Calculated properties

Within HSE06, Ag4RuO5 [P-1] is found to have a heat of formation of -0.30 eV/atom.
tetragonal barium calcium rhodium nitride (BaCaRh2N2) [P-4m2] was studied in r2SCAN, where its elastic tensor component C11 equals 312 GPa, its elastic tensor component C12 equals 50.7 GPa, its elastic tensor component C13 equals 56.3 GPa, its elastic tensor component C33 equals 117 GPa, its elastic tensor component C44 equals 31.6 GPa and its elastic tensor component C66 equals 27.2 GPa.
cubic Ir-Ga compound Ir3Ga7 [Im-3m] was studied in r2SCAN, where its compression modulus equals 133 GPa.
orthorhombic Cs5AsS4Br2 [Amm2] was studied in HSE06, where its computed electronic band gap equals 3.37 eV.